DFT results

Task: estimate the r2SCAN meta-GGA result for Gd3Tl7 (Cmmm).
Answer: theoretical density 11.68 g/cm^3, formation energy ΔEcp relative to the most competing phases 4 meV per atom, cohesive energy 3.00 eV atom⁻¹ and total density of states (TDOS) at EF 0.48 per eV per atom

Q: What does PET-OMat-S (machine-learned potential) give for Hf3Ta3GeSi2 (P-62m) (remark: without LO-TO splitting)?
A: The top zone-centre optical mode is 333 cm^-1.

Task: estimate the r2SCAN meta-GGA result for AgF (Pmmn, orthorhombic).
Answer: CIELAB lightness L* 46, a* value 1, color parameter b* 2 and chroma in the CIE L*a*b* colour space 2

Experiment gives In2Se3 (phase not stated) a band gap of 1.3 eV.
Q: What does r2SCAN meta-GGA give for In2Se3 (Imm2, orthorhombic)?
A: The r²SCAN bandgap excluding SOC is 0.67 eV.

Q: What does HSE06 on a learned potential's paths give for barium vacancy hopping in witherite (BaCO3) (ion charge: 2, path: the easiest)?
A: The migration energy barrier is 1.01 eV.

Task: estimate the HSE06 hybrid DFT result for BiLi2NaCl6 (R3, rhombohedral).
Answer: min. optical phonon freq. at Γ (imag. as negative) 65.52 cm^-1

Q: What does r2SCAN meta-GGA give for Ti3SnO8 (P2)?
A: The formation energy per atom is -2.94 eV atom⁻¹.

Task: estimate the r²SCAN + spin-orbit coupling result for SnMgAg2Se4 (I-4, tetragonal) (remark: The undoped crystal's own electrons and holes change the coefficient by 10 μV/K or more up to 10¹⁹ per cm³ at 900 K, and the second set's often at heavier doping and lower temperature too. Those values hang on the gap, and on giving electrons and holes the same relaxation time. r2SCAN usually makes a gap too narrow. HSE06 gives these bands a gap of 1.27 eV).
Answer: intrinsic Seebeck coefficient at 600 K with DOS scattering -613 uV/K and intrinsic Seebeck coefficient at 900 K with DOS scattering -395 uV/K

Q: What does r²SCAN+rVV10 give for CdIn4P4Se (I-4)?
A: The formation energy per atom is -0.38 eV atom⁻¹.

Task: estimate the r2SCAN meta-GGA result for ScZrFeCo (P4mm).
Answer: volume-specific absorption cross-section σ_abs/V of a small sphere in H₂O (400–700 nm) 12 μm²/μm³ and volume-specific absorption cross-section σ_abs/V of a small sphere in H₂O (700–1350 nm) 4.2 μm²/μm³

Task: estimate the r2SCAN meta-GGA result for RbPa(PO4)2 (P-3).
Answer: calculated band gap 2.92 eV

Q: What does r2SCAN meta-GGA give for Pu2NpLi3Se6 (C2/m, monoclinic)?
A: The cohesive energy is 4.31 eV atom⁻¹ and the theoretical density is 6.87 g/cm^3.